DFT results

NiIn(BO3)2 in P-1 | r2SCAN+U | bulk over shear modulus: 1.96 | longitudinal sound speed: 7.30 km/s | transverse sound speed: 4.02 km/s | mean sound speed: 4.48 km/s | Debye temperature: 631 K | minimum lattice thermal conductivity: 1.9 W/(m K)
Hf5TiRu4 in No. 123 | DFT-r2SCAN (remark: metallic, and in good metals electrons carry most of the heat) | bulk over shear modulus: 1.88 | longitudinal sound speed: 4.79 km/s | transverse sound speed: 2.67 km/s | mean sound speed: 2.97 km/s | Debye temperature: 341 K | minimum lattice thermal conductivity: 0.84 W/(m K)
gamma-C2S | DFT-r2SCAN | bulk over shear modulus: 1.87 | longitudinal sound speed: 7.53 km/s | transverse sound speed: 4.21 km/s | mean sound speed: 4.69 km/s | Debye temperature: 583 K | minimum lattice thermal conductivity: 1.6 W/(m K)
Ag2Mn3(P2O7)2 in P-1 | r2SCAN+U | bulk over shear modulus: 2.94 | longitudinal sound speed: 5.75 km/s | transverse sound speed: 2.78 km/s | mean sound speed: 3.13 km/s | Debye temperature: 408 K | minimum lattice thermal conductivity: 1.2 W/(m K)
BaMgVF7 in No. 14 | r2SCAN+U | bulk over shear modulus: 1.89 | longitudinal sound speed: 4.92 km/s | transverse sound speed: 2.74 km/s | mean sound speed: 3.05 km/s | Debye temperature: 386 K | minimum lattice thermal conductivity: 1.0 W/(m K)
Hf3Cu4Si4 in Immm | DFT-r2SCAN (remark: metallic, and in good metals electrons carry most of the heat) | bulk over shear modulus: 1.76 | longitudinal sound speed: 5.54 km/s | transverse sound speed: 3.15 km/s | mean sound speed: 3.50 km/s | Debye temperature: 427 K | minimum lattice thermal conductivity: 1.1 W/(m K)
Mg2Sc3VS8 in No. 166 | DFT-r2SCAN | bulk over shear modulus: 2.72 | longitudinal sound speed: 6.45 km/s | transverse sound speed: 3.20 km/s | mean sound speed: 3.59 km/s | Debye temperature: 388 K | minimum lattice thermal conductivity: 0.94 W/(m K)
K3NaFe2O8 in No. 164 | r2SCAN+U | bulk over shear modulus: 1.74 | longitudinal sound speed: 4.60 km/s | transverse sound speed: 2.62 km/s | mean sound speed: 2.92 km/s | Debye temperature: 349 K | minimum lattice thermal conductivity: 0.88 W/(m K)